CuNa4F6 (P-1)
functional: r2SCAN
density ρ: 3.12 g/cm³
E_hull (compound itself excluded from the hull): 39 meV per atom
energy of cohesion: 3.86 eV/atom

BaC2O2N2 (R-3)
functional: r²SCAN+rVV10
density ρ: 3.82 g/cm³
energy of cohesion: 6.11 eV/atom

WSb2O6 (Pc)
functional: r²SCAN+rVV10
density ρ: 6.95 g/cm³
E_hull (compound itself excluded from the hull): -33 meV per atom
energy of cohesion: 5.33 eV/atom
expt.: WSb2O6 (tungstibite, P21212): density = 6.9 g/cm³ (single crystal)

P4O7 (P-1)
functional: r²SCAN+D4
density ρ: 2.51 g/cm³
E_hull (compound itself excluded from the hull): 124 meV per atom

TaSbO4 (P-1)
functional: r2SCAN
density ρ: 7.41 g/cm³
energy of cohesion: 6.06 eV/atom
expt.: TaSbO4 (stibiotantalite, Pna21): density = 7.46 g/cm³

La2AsTe (R-3m), no spin
functional: r2SCAN
density ρ: 6.24 g/cm³
energy of cohesion: 5.15 eV/atom
DOS at EF: 0.45 per eV per atom

SnIn2MgP4 (Pmn2_1)
functional: r²SCAN+rVV10
density ρ: 4.10 g/cm³
E_hull (compound itself excluded from the hull): 3 meV per atom
energy of cohesion: 3.47 eV/atom

Cr2CaO4 (Fd-3m)
functional: r²SCAN+U
density ρ: 4.21 g/cm³
E_hull (compound itself excluded from the hull): 57 meV per atom
expt.: Cr2CaO4 (phase not stated): density = 4.8 g/cm³ (pycnometry)

CsKAl2F8 (P-4m2), 2 + 2 superlattice
functional: r2SCAN
density ρ: 3.038 g/cm³
mean nearest-neighbor separation: 1.887 angstrom
lattice parameter a: 7.318 angstrom
lattice parameter c: 7.716 angstrom
mean bond length at the K site for 8-fold coordination: 2.852 angstrom
mean bond length at the Cs site for 8-fold coordination: 3.037 angstrom

InPt2Lu2 (P4/mbm)
functional: r2SCAN
density ρ: 13.63 g/cm³
E_hull (compound itself excluded from the hull): 26 meV per atom
energy of cohesion: 5.66 eV/atom
DOS at EF: 0.52 per eV per atom

Sn4PdCs (I4/mcm)
functional: r2SCAN
density ρ: 5.95 g/cm³
E_hull (compound itself excluded from the hull): 73 meV per atom
energy of cohesion: 3.24 eV/atom
DOS at EF: 0.59 per eV per atom

ReBaO3 (P6_3/mmc)
functional: r2SCAN
density ρ: 8.91 g/cm³
E_hull (compound itself excluded from the hull): 52 meV per atom
energy of cohesion: 5.93 eV/atom

OsTa (Cmcm)
functional: PBE
density ρ: 18.45 g/cm³
energy of cohesion: 8.43 eV/atom
DOS at EF: 0.63 per eV per atom

CdHgPCl2 (C2/m)
functional: r2SCAN
density ρ: 5.74 g/cm³
energy of cohesion: 2.31 eV/atom

VCo2NiS4 (P-42m)
functional: r2SCAN
density ρ: 4.01 g/cm³
E_hull (compound itself excluded from the hull): 53 meV per atom
energy of cohesion: 4.50 eV/atom
DOS at EF: 0.25 per eV per atom

HfNb3GaC3 (R3m)
functional: r2SCAN
density ρ: 8.85 g/cm³
energy of cohesion: 7.13 eV/atom
DOS at EF: 0.209 per eV per atom

ZrAuZn (P63/mmc)
functional: r2SCAN
density ρ: 11.17 g/cm³
E_hull (compound itself excluded from the hull): -12 meV per atom
energy of cohesion: 4.04 eV/atom
DOS at EF: 0.45 per eV per atom

MnFe5As3 (Amm2)
functional: PBE
density ρ: 8.12 g/cm³
E_hull (compound itself excluded from the hull): 68 meV per atom
energy of cohesion: 4.24 eV/atom
DOS at EF: 0.98 per eV per atom

Sn3Cu2Mg3 (P3m1)
functional: r2SCAN
density ρ: 5.36 g/cm³
E_hull (compound itself excluded from the hull): 72 meV per atom
energy of cohesion: 2.96 eV/atom
DOS at EF: 0.30 per eV per atom

PI4Cl3 (P2_1/m)
functional: r²SCAN+D4
density ρ: 3.03 g/cm³

InGa2Se3 (Cm)
functional: r²SCAN+rVV10
density ρ: 5.19 g/cm³
E_hull (compound itself excluded from the hull): 12 meV per atom
energy of cohesion: 3.46 eV/atom

Cs2NiPO5H (P2_1/m)
functional: r2SCAN
density ρ: 3.74 g/cm³
energy of cohesion: 4.51 eV/atom

Ga2Mn2Th (I4/mmm)
functional: r2SCAN
density ρ: 8.32 g/cm³
E_hull (compound itself excluded from the hull): -29 meV per atom
energy of cohesion: 4.09 eV/atom
DOS at EF: 0.42 per eV per atom

CuRe2Nb3Ti2 (R-3m)
functional: r2SCAN
density ρ: 10.62 g/cm³
energy of cohesion: 6.15 eV/atom
DOS at EF: 0.87 per eV per atom